r2SCAN gives NbRu$_{2}$Zn (space group P4/mmm, no. 123) a Nb 4d orbital occupancy per atom of 4.0, a DOS-weighted average of E − E$_{F}$ over occupied Nb 4d states of -2.97 eV, a Ru 4d orbital occupancy per atom of 7.5, a DOS-weighted average of E − E$_{F}$ over occupied Ru 4d states of -2.28 eV, a Zn 3d orbital occupancy per atom of 9.9 and a DOS-weighted average of E − E$_{F}$ over occupied Zn 3d states of -6.94 eV.
HSE06 gives ordered Mg$_{0.25}$Hg$_{0.75}$S$_{0.25}$Te$_{0.75}$ (space group Pm, no. 6) a CBM effective mass of 0.06 m₀.
r2SCAN+rVV10 gives La$_{10}$Si$_{8}$O$_{3}$(10$\bar{1}$0) deposited on Ag(110) an ideal work of separation of 1.82 J/m², a d$_{min}$ (film–substrate) of 2.49 Å and a contact potential across the interface of -1.91 eV.
r2SCAN+U gives Ca$_{2}$FeTa$_{2}$O$_{8}$ (space group C2/c, no. 15) an energy separation between the spin-up and spin-down valence band maxima of 1.04 eV and an energy separation between the spin-up and spin-down conduction band minima of 0.22 eV.
r2SCAN+rVV10 gives P-6m2 MoP(10-10) on F-43m GaP(110) a d$_{min}$ (film–substrate) of 2.23 Å and a dipole potential step across the interface of 0.725 eV.
r2SCAN predicts that ScNi2In (space group P63/mmc) has a main component V$_{zz}$ of the EFG tensor at Sc of 5.76 ×10²¹ V/m², an EFG asymmetry (Sc) of 0.00, an absolute value of eQV_zz/h at the scandium nucleus of 30.6 MHz, a frequency of the uppermost Sc NQR line of 6.57 MHz, a main component V$_{zz}$ of the EFG tensor at Ni of -1.09 ×10²¹ V/m² and an EFG asymmetry (Ni) of 0.00.
HSE06 gives ScBeAlC2 (space group P3m1) a computed E$_{g}$^dir of 2.45 eV.
HSE06+SOC predicts that conduction-band electrons in SnW$_{2}$O$_{8}$ (space group P2/c, no. 13) has a thermopower at 600 K for a doping level of 1e+18 cm⁻³ of -577 μV K⁻¹, a thermopower at 600 K for a doping level of 1e+19 cm⁻³ of -380 μV K⁻¹, a thermopower at 600 K for a doping level of 1e+20 cm⁻³ of -198 μV K⁻¹ and a thermopower at 600 K for a doping level of 1e+21 cm⁻³ of -71 μV K⁻¹.
r2SCAN+rVV10 shifted to the HSE06 gap gives W$_{2}$MoTe$_{4}$Se$_{2}$ (space group P$\bar{6}$m2, no. 187) a real part of the refractive index at 589 nm with the electric field perpendicular to c of 4.64 and a refractive index at 589 nm for light polarized along c of 3.69.
r2SCAN gives SrNi$_{2}$ (space group C2/m, no. 12) an average Bader volume per Sr atom of 19.3 Å^3 and an average Bader volume per Ni atom of 19.3 Å^3.
r2SCAN predicts that K5Ba3O3 (space group P4/nmm) has a V/N of 47.3 Å³/atom.
r2SCAN+SOC gives Cu$_{4}$TiTe$_{4}$ (space group I$\bar{4}$2m, no. 121) (remark: The undoped crystal's own electrons and holes change the coefficient by 10 μV/K or more up to 10¹⁹ per cm³ at 900 K, and the second set's often at heavier doping and lower temperature too. Those values hang on the gap, and on giving electrons and holes the same relaxation time. r2SCAN usually makes a gap too narrow. HSE06 gives these bands a gap of 1.47 eV) a ratio of a-axis electrical conductivity to relaxation time at 600 K without doping of 0.00065 ×10¹⁸ per Ω m s, a ratio of a-axis electrical conductivity to relaxation time at 900 K without doping of 0.030 ×10¹⁸ per Ω m s, a σ$_{cc}$/τ at zero doping and T = 600 K of 0.00065 ×10¹⁸ per Ω m s and a σ$_{cc}$/τ at zero doping and T = 900 K of 0.031 ×10¹⁸ per Ω m s.
HSE06 gives HgGa$_{4}$P$_{4}$Se (space group R3m, no. 160) (ε$_{biax}$ = +1.5% in the (0001) plane, all other strains zero) (remark: without LO-TO splitting) a highest phonon wavenumber at q = 0 (without LO–TO splitting) of 373 1/cm.
r2SCAN and r2SCAN+rVV10 gives NO$_{3}$Br (space group P2$_{1}$2$_{1}$2$_{1}$, no. 19) (remark: signs depend on the cell's orientation) a lattice contribution to the linear electro-optic coefficient r$_{41}$ of 0.00 pm/V, a lattice contribution to the linear electro-optic coefficient r$_{52}$ of 0.04 pm/V and a lattice contribution to the linear electro-optic coefficient r$_{63}$ of 0.89 pm/V.
r2SCAN gives MgZrPd$_{2}$Sb$_{2}$ (space group I$\bar{4}$2d, no. 122) a computed energy band gap of 0.39 eV.
r2SCAN+rVV10 predicts that P63/mmc Ta2AlC(0001) on P63mc GaN(10-10) (remark: this method failed a lab check: work of separation) has an ideal work of separation of 3.86 J/m².
r2SCAN predicts that perovskite TbRhO$_{3}$ (at T = 300 K) has a phonon thermal conductivity of 5.7 W/mK, a phonon thermal conductivity of the isotopically pure crystal of 5.8 W/mK, a κ$_{ph}$ with boundary scattering for 100 nm grains of 4.2 W/mK, a lattice thermal diffusivity of 2.0 mm²/s, an isochoric heat capacity per unit volume of 2.81 MJ/(m³ K) and a specific-heat-weighted anharmonic phonon linewidth in percent of frequency of 2.1.
TASK gives zircon-type ScAsO4 (space group I41/amd) a computed energy band gap of 5.55 eV.
r2SCAN predicts that Sc$_{2}$Mn$_{17}$C$_{2}$ (space group C2/m, no. 12) has a main component V$_{zz}$ of the EFG tensor at Sc of 3.11 ×10²¹ V/m², an EFG asymmetry (Sc) of 0.81, an absolute value of eQV_zz/h at the scandium nucleus of 16.5 MHz, a frequency of the uppermost Sc NQR line of 3.30 MHz, a main component V$_{zz}$ of the EFG tensor at C of 1.21 ×10²¹ V/m² and an EFG asymmetry (C) of 0.74.
r2SCAN with HSE06 band edges gives a native O interstitial in Ba$_{2}$Mg(BO$_{3}$)$_{2}$ (space group R$\bar{3}$m, no. 166) (remark: further charges may be stable) a (2−/−) thermodynamic transition level above the valence band edge of 2.28 eV and a (2−/−) thermodynamic transition level below the conduction band edge of 4.32 eV.
r2SCAN+rVV10 gives RbAgHfTe3 (space group P21/m) a net magnetization of 0.00 μ_B/atom.
r2SCAN+SOC gives Cu$_{2}$ZrSe$_{3}$ (space group C2/m, no. 12) (remark: The undoped crystal's own electrons and holes change the coefficient by 10 μV/K or more up to 10¹⁸ per cm³ at 600 K and up to 10¹⁹ at 900 K, and the second set's often at heavier doping and lower temperature too. Those values, of which some even have their sign reversed, hang on the gap, and on giving electrons and holes the same relaxation time. r2SCAN usually makes a gap too narrow) a Seebeck coefficient S of the undoped material at 300 K along the principal axis of lowest conductivity of 311 μV K⁻¹ and a Seebeck coefficient S of the undoped material at 600 K along the principal axis of lowest conductivity of 120 μV K⁻¹.
HSE06+SOC predicts that electrons in Bi4V2O11 (space group Cm) has a thermopower at 600 K for a doping level of 1e+18 cm⁻³ of -667 μV K⁻¹, a thermopower at 600 K for a doping level of 1e+19 cm⁻³ of -469 μV K⁻¹, a thermopower at 600 K for a doping level of 1e+20 cm⁻³ of -275 μV K⁻¹ and a thermopower at 600 K for a doping level of 1e+21 cm⁻³ of -105 μV K⁻¹.
r2SCAN predicts that the (10-1) surface of Ta2S3 (space group P21/m) (ending in S over S and S) has a work function Φ of 4.56 eV.